DFT results

* cubic Pt$_{3}$Zn$_{2}$O$_{8}$ (P4$_{3}$32): r2SCAN unit cell volume 610.0 Å³, number of atoms in the cell 52
* orthorhombic InMgON (Pca2$_{1}$): HSE06 unit cell volume (16 atoms) 220.3 Å³
* triclinic Ca$_{3}$Na$_{5}$Sb$_{2}$O$_{10}$ (P1): r2SCAN+U unit cell volume 520.8 Å³, number of formula units Z 2
* orthorhombic ordered InAs$_{0.25}$Sb$_{0.75}$ (Amm2): PET-MAD-S 1.6 (machine-learned potential) unit cell volume (16 atoms) 532.0 Å³, volume per atom 33.25 Å³
* trigonal ordered Hg$_{0.5}$Zn$_{0.5}$Se$_{0.5}$Te$_{0.5}$ (P3m1): PBEsol unit cell volume (4 atoms) 112.9 Å³
* tetragonal Cu$_{2}$Sb (P4/nmm): vdW-DF2 unit cell volume 113.6 Å³, number of atoms in the cell 6
* Co2HfGa (Fm-3m): r2SCAN unit cell volume 218.2 Å³, number of formula units Z 4
* fcc Pd: PBEsol unit cell volume 58.09 Å³, number of atoms in the cell 4
* rhombohedral Al$_{2}$RhSr$_{2}$ (R$\bar{3}$m): r2SCAN unit cell volume (hexagonal axes) 455.4 Å³, number of atoms in the cell 15
* monoclinic ordered Al$_{0.125}$In$_{0.375}$Ga$_{0.5}$Sb (Cm): MACE-MPA-0 (machine-learned potential) unit cell volume (32 atoms) 1027 Å³
* calcite-type GaBO3 (R-3c): PBEsol unit cell volume (hexagonal axes, 30 atoms) 258.6 Å³, volume per atom 8.619 Å³
* rhombohedral AlGa$_{4}$Mg$_{2}$Ba (R$\bar{3}$m): r2SCAN unit cell volume (hexagonal axes) 543.1 Å³, number of atoms in the cell 24